DFT results

| Compound | Space group | System | Theory | Surface formation energy of the most stable termination of the (010) facet at the upper limit of the tantalum chemical potential [J/m²] |
|---|---|---|---|---|
| TaB | Cmcm | face: (0 1 0), rich: Ta | r2SCAN meta-GGA | 3.31 |